Computed values

Within DFT (PBEsol), Na2ClI in R-3m is found to have a unit-cell volume (hexagonal axes) of 335.1 Å³, a number of formula units Z of 3 and a volume per atom of 27.92 Å³.

Within r2SCAN meta-GGA, orthorhombic Ni₇Pt₃ in Pmm2 is found to have a cell volume V (Z = 1) of 121.8 Å³.

Within DFT-LDA, hexagonal manganese monoarsenide is found to have a unit cell volume of 54.60 Å³ and a number of atoms in the cell of 4.

Within SevenNet-0 (machine-learned potential), monoclinic Ge₂Si₄W₃ in C2/m is found to have a unit cell volume of 257.5 Å³ and a number of atoms in the cell of 18.

Within GFN1-xTB (tight binding), hexagonal NbSe₈W₃ in P6̄m2 is found to have a unit cell volume of 222.8 Å³ and a number of formula units Z of 1.

tetragonal As₂CSc₂Y₂ in I4/mmm was studied in DFT (PBEsol), where its unit-cell volume equals 274.2 Å³, its number of atoms in the cell equals 14 and its volume per atom equals 19.58 Å³.

Na2Ba2(O2)3 in P21/c was studied in r2SCAN meta-GGA, where its conventional cell volume equals 304.0 Å³, its number of atoms in the cell equals 20 and its volume per atom equals 15.20 Å³.

trigonal As₂Mn₂Sr in P3̄m1 was studied in r2SCAN meta-GGA, where its volume of the unit cell (Z = 1) equals 116.1 Å³.